First-principles data

## FrLuHgS3 (space group Cmcm)
r²SCAN+rVV10 results
hole effective mass along a: 0.41 m0
hole eff. mass (c direction): 1.4 m0
hole effective mass along b: 17 m0

## Cs2Cu3ZrF12 (space group R-3m)
DFT (r2SCAN) results
m<sub>h</sub>* (ab plane): 15 m0
hole eff. mass (c direction): 9.5 m0

## KGa₂UCl₈ (space group No. 10)
r²SCAN+rVV10 results
hole effective mass along a: 2.9 m0
hole effective mass along b: 3.3 m0

## orthorhombic Cu<sub>2</sub>CdGeSe<sub>4</sub> (space group Pmn2<sub>1</sub>)
DFT (r2SCAN) results
hole effective mass along a: 0.38 m0
hole effective mass along b: 1.4 m0
hole eff. mass (c direction): 1.5 m0

## HfH2S (space group R3m)
DFT (r2SCAN) results
m<sub>h</sub>* (ab plane): 0.17 m0
hole eff. mass (c direction): 4.1 m0

## orthorhombic Rb<sub>2</sub>ZnCl<sub>4</sub> (space group Pnma)
r²SCAN+rVV10 results
hole effective mass along b: 0.61 m0
hole effective mass along a: 9.4 m0
hole eff. mass (c direction): 12 m0

## rhombohedral CsCr(CO<sub>3</sub>)<sub>2</sub> (space group R-3)
r²SCAN+U results
m<sub>h</sub>* (ab plane): 4.5 m0
hole eff. mass (c direction): 31 m0

## rhombohedral Cs<sub>2</sub>TlAl<sub>3</sub>F<sub>12</sub> (space group R-3m)
DFT (r2SCAN) results
m<sub>h</sub>* (ab plane): 10 m0
hole eff. mass (c direction): 25 m0

## monoclinic C<sub>11</sub>H<sub>4</sub>O<sub>3</sub>S<sub>2</sub> (space group P2<sub>1</sub>)
r²SCAN+rVV10 results
hole effective mass along b: 1.3 m0
hole effective mass along a: 1.9 m0

## tetragonal Y<sub>2</sub>ReO<sub>5</sub> (space group I4/m)
DFT (r2SCAN) results
m<sub>h</sub>* (ab plane): 13 m0
hole eff. mass (c direction): 1.4 m0

## RbLiVCl6 (space group P312)
r²SCAN+U+rVV10 results
m<sub>h</sub>* (ab plane): 9.5 m0
hole eff. mass (c direction): 5.3 m0

## triclinic Cs<sub>2</sub>As<sub>2</sub>O<sub>5</sub> (space group P1)
DFT (r2SCAN) results
hole mass 4° off [110]: 3.0 m0
hole mass 20° off [1−10]: 6.2 m0
effective hole mass along a direction tilted 13° from the normal to the a–b plane: 27 m0

## monoclinic Gd<sub>2</sub>W<sub>3</sub>O<sub>12</sub>
DFT (r2SCAN) results
hole mass 6° off [101]: 4.7 m0
hole effective mass along b: 5.1 m0
hole mass 18° off [10−1]: 14 m0

## CsNa2HgF6 (space group C2/m)
DFT (r2SCAN) results
hole mass 7° off [101]: 3.4 m0
hole mass 13° off [10−1]: 46 m0

## CrS2 (space group R3m)
r²SCAN+rVV10 results
m<sub>h</sub>* (ab plane): 4.3 m0
hole eff. mass (c direction): 4.3 m0

## tetragonal ZrTaO<sub>4</sub> (space group I4<sub>1</sub>md)
DFT (r2SCAN) results
m<sub>h</sub>* (ab plane): 2.4 m0
hole eff. mass (c direction): 1.6 m0

## BaCu3InS4 (space group Ama2)
DFT (r2SCAN) results
hole effective mass along a: 0.43 m0
hole eff. mass (c direction): 3.9 m0
hole effective mass along b: 8.7 m0

## rhombohedral BaSiH<sub>6</sub> (space group R-3m)
DFT (r2SCAN) results
m<sub>h</sub>* (ab plane): 0.98 m0
hole eff. mass (c direction): 1.0 m0

## monoclinic Cs<sub>2</sub>MnO<sub>4</sub> (space group Cc)
r²SCAN+U results
hole mass 15° off [10−1]: 7.9 m0
hole effective mass along b: 22 m0
hole effective mass at 22° from the a* axis: 27 m0

## Gd₆IrCl₁₀ (space group No. 2)
r²SCAN+rVV10 results
hole effective mass m<sub>h</sub>* at 3° from [010]: 1.7 m0
m<sub>h</sub> at 9° to [100]: 3.4 m0
effective hole mass along a direction tilted 4° from the normal to the a–b plane: 26 m0

## monoclinic Hg<sub>2</sub>As<sub>3</sub>Cl (space group C2/c)
r²SCAN+rVV10 results
hole effective mass at 5° from the a* axis: 0.52 m0
effective mass of holes at 5° to the c-axis: 0.70 m0
hole effective mass along b: 0.81 m0

## triclinic MgVP<sub>2</sub>O<sub>7</sub> (space group P-1)
r²SCAN+U results
hole mass 22° off [11−1]: 21 m0
hole mass 23° off [1−1−1]: 27 m0

## tetragonal NaAcW<sub>2</sub>O<sub>8</sub> (space group I-4)
DFT (r2SCAN) results
m<sub>h</sub>* (ab plane): 2.9 m0
hole eff. mass (c direction): 14 m0

## Tl2AgICl4 (space group P2/m)
r²SCAN+rVV10 results
effective mass of holes at 10° to the c-axis: 1.2 m0
hole effective mass at 10° from the a* axis: 2.1 m0
hole effective mass along b: 2.5 m0